Computed values

Formula  Space group  Method  p-type weighted mobility μp(md*/m0)^(3/2) [cm²/Vs]  Basal-plane hole mobility (tetragonal, trigonal or hexagonal crystal) [cm²/Vs]
ordered BeSe0.5S0.5  P-4m2, No. 115  PBEsol, with HSE06's band energies  110  270